First-principles data

## CrZrO4 in P2/c, No. 13, evaluated at temperature T = 300 K
r2SCAN+U results
third-order force as a percentage of the second-order force for classical thermal displacements: 13
percent 4-phonon contribution to τ⁻¹ of heat-carrying phonons: 3
percentage of κ_lat carried by phonon coherences: 6

## BaLu2Te4 in Pnma, No. 62, evaluated at temperature T = 600 K
r2SCAN+rVV10 results
third-order force as a percentage of the second-order force for classical thermal displacements: 27
percent 4-phonon contribution to τ⁻¹ of heat-carrying phonons: 10
percentage of κ_lat carried by phonon coherences: 20

## VPt8 in I4/mmm, No. 139, evaluated at temperature T = 600 K
DFT-r2SCAN results
third-order force as a percentage of the second-order force for classical thermal displacements: 23
percent 4-phonon contribution to τ⁻¹ of heat-carrying phonons: 11

## Zn3BeO4 in Pmn2_1, No. 31, evaluated at temperature T = 600 K
DFT-r2SCAN results
third-order force as a percentage of the second-order force for classical thermal displacements: 27
percent 4-phonon contribution to τ⁻¹ of heat-carrying phonons: 12
percentage of κ_lat carried by phonon coherences: 6

## BaZnOS in Cmcm, No. 63, evaluated at temperature T = 300 K
DFT-r2SCAN results
third-order force as a percentage of the second-order force for classical thermal displacements: 21
percent 4-phonon contribution to τ⁻¹ of heat-carrying phonons: 10
percentage of κ_lat carried by phonon coherences: 5

## ordered ZnTe0.8S0.2 in Imm2, No. 44, evaluated at temperature T = 300 K
r2SCAN+rVV10 results
third-order force as a percentage of the second-order force for classical thermal displacements: 22
percent 4-phonon contribution to τ⁻¹ of heat-carrying phonons: 16
percentage of κ_lat carried by phonon coherences: 1

## BaMn2O4 in P2_1/m, No. 11, evaluated at temperature T = 600 K
r2SCAN+U results
third-order force as a percentage of the second-order force for classical thermal displacements: 22
percent 4-phonon contribution to τ⁻¹ of heat-carrying phonons: 17
percentage of κ_lat carried by phonon coherences: 19

## CaH2P4O12 in P2_1/c, No. 14, evaluated at temperature T = 300 K
DFT-r2SCAN results
third-order force as a percentage of the second-order force for classical thermal displacements: 14

## ZnBeS2 in R3m, No. 160, evaluated at temperature T = 600 K
DFT-r2SCAN results
third-order force as a percentage of the second-order force for classical thermal displacements: 25
percent 4-phonon contribution to τ⁻¹ of heat-carrying phonons: 13
percentage of κ_lat carried by phonon coherences: 1

## Y2FeAlO6 in P2_1/c, No. 14, evaluated at temperature T = 300 K
r2SCAN+U results
third-order force as a percentage of the second-order force for classical thermal displacements: 12
percent 4-phonon contribution to τ⁻¹ of heat-carrying phonons: 5
percentage of κ_lat carried by phonon coherences: 7

## stannite Cu2CdSnTe4, evaluated at temperature T = 300 K
r2SCAN+rVV10 results
third-order force as a percentage of the second-order force for classical thermal displacements: 22
percent 4-phonon contribution to τ⁻¹ of heat-carrying phonons: 19
percentage of κ_lat carried by phonon coherences: 2

## Y5Ru2O12 in C2/m, No. 12, evaluated at temperature T = 300 K
DFT-r2SCAN results
third-order force as a percentage of the second-order force for classical thermal displacements: 14
percent 4-phonon contribution to τ⁻¹ of heat-carrying phonons: 3
percentage of κ_lat carried by phonon coherences: 5

## La3Al5S12 in Ia-3d, No. 230, evaluated at temperature T = 600 K
DFT-r2SCAN results
third-order force as a percentage of the second-order force for classical thermal displacements: 25
percent 4-phonon contribution to τ⁻¹ of heat-carrying phonons: 5
percentage of κ_lat carried by phonon coherences: 33

## NiMoO4 in Cmcm, No. 63, evaluated at temperature T = 300 K
r2SCAN+U results
third-order force as a percentage of the second-order force for classical thermal displacements: 14
percent 4-phonon contribution to τ⁻¹ of heat-carrying phonons: 5
percentage of κ_lat carried by phonon coherences: 3

## Ta2GaC MAX phase in P63/mmc, at 600 K
DFT-r2SCAN results
third-order force as a percentage of the second-order force for classical thermal displacements: 18
percent 4-phonon contribution to τ⁻¹ of heat-carrying phonons: 14
percentage of κ_lat carried by phonon coherences: 2

## NaZnPO4 in P21/c, at 300 K
DFT-r2SCAN results
third-order force as a percentage of the second-order force for classical thermal displacements: 15

## GaAl(PO4)2 in C2, No. 5, evaluated at temperature T = 300 K
DFT-r2SCAN results
third-order force as a percentage of the second-order force for classical thermal displacements: 13

## Li4Ca2MgSi2N6 in C2/m, No. 12, evaluated at temperature T = 600 K
DFT-r2SCAN results
third-order force as a percentage of the second-order force for classical thermal displacements: 21
percent 4-phonon contribution to τ⁻¹ of heat-carrying phonons: 13
percentage of κ_lat carried by phonon coherences: 19

## VO(SeO3) in P2_1/c, No. 14, evaluated at temperature T = 600 K
r2SCAN+U results
third-order force as a percentage of the second-order force for classical thermal displacements: 21
percent 4-phonon contribution to τ⁻¹ of heat-carrying phonons: 23
percentage of κ_lat carried by phonon coherences: 28

## Cs2Sn3Sb2S10 in P2_1/c, No. 14, evaluated at temperature T = 300 K
r2SCAN+rVV10 results
third-order force as a percentage of the second-order force for classical thermal displacements: 18
percent 4-phonon contribution to τ⁻¹ of heat-carrying phonons: 11
percentage of κ_lat carried by phonon coherences: 22

## Ca2SiSe4 in Ama2, No. 40, evaluated at temperature T = 300 K
r2SCAN+rVV10 results
third-order force as a percentage of the second-order force for classical thermal displacements: 18
percent 4-phonon contribution to τ⁻¹ of heat-carrying phonons: 20
percentage of κ_lat carried by phonon coherences: 46

## Mg6Sn2Ge in Immm, No. 71, evaluated at temperature T = 300 K
DFT-r2SCAN results
third-order force as a percentage of the second-order force for classical thermal displacements: 21
percent 4-phonon contribution to τ⁻¹ of heat-carrying phonons: 5
percentage of κ_lat carried by phonon coherences: 4

## OsSbS in P2_1/c, No. 14, evaluated at temperature T = 300 K
DFT-r2SCAN results
third-order force as a percentage of the second-order force for classical thermal displacements: 11
percent 4-phonon contribution to τ⁻¹ of heat-carrying phonons: 3
percentage of κ_lat carried by phonon coherences: 0.00

## MnRuSe2 in P-4m2, No. 115, evaluated at temperature T = 600 K
r2SCAN+rVV10 results
third-order force as a percentage of the second-order force for classical thermal displacements: 28
percent 4-phonon contribution to τ⁻¹ of heat-carrying phonons: 13
percentage of κ_lat carried by phonon coherences: 2